DFT results

According to DFT (r2SCAN), Li2MnO2 (space group P-3m1) has a volume of the conventional unit cell of 45.40 Å³ and a number of atoms in the cell of 5.
At the r2SCAN+D3(BJ) level, Ga4SeS5 (space group Cm) shows a cell volume V of 411.0 Å³ and a number of formula units Z of 2.
According to DFT (PBEsol), In2AsSb (space group Pmm2) has a cell volume of 376.1 Å³ and a number of formula units Z of 3.
According to HSE06+D3, Ba3H4S5 (space group P-3m1) has a unit cell volume (Z = 1) of 303.8 Å³.
At the HSE06+D3 level, alpha-CF4 (space group C2/c) (remark: doubtful: the pseudopotential, basis or grid may have caused an error) shows a cell volume V of 268.4 Å³ and a number of formula units Z of 4.
At the rMS-RPBEl level, Li2MgZnN2 (space group R3m) shows a unit cell volume (hexagonal axes) of 184.5 Å³ and a number of formula units Z of 3.
According to DFT (r2SCAN), ThGeP2N6 (space group P1) has a unit-cell volume (Z = 1) of 115.1 Å³.
At the DFT (r2SCAN) level, HfPd2Mg (space group P6_3/mmc) shows a unit-cell volume (8 atoms) of 140.7 Å³ and a volume per atom of 17.59 Å³.
At the PBE+D3(BJ) level, BiSbSeSTe (space group Cm) shows a unit cell volume of 279.6 Å³ and a number of atoms in the cell of 10.
According to AM05, LaIr2AsSi (space group I4mm) has a volume of the conventional unit cell (Z = 2) of 175.1 Å³.
At the hybrid DFT (HSE06) level, ZrSiNbN3 (space group P3m1) shows a cell volume of 59.51 Å³, a number of atoms in the cell of 6 and a volume per atom of 9.919 Å³.
At the DFT (PBE) level, palladium(II) iodate (space group Pbca) shows a volume of the unit cell of 628.9 Å³, a number of atoms in the cell of 36 and a volume per atom of 17.47 Å³.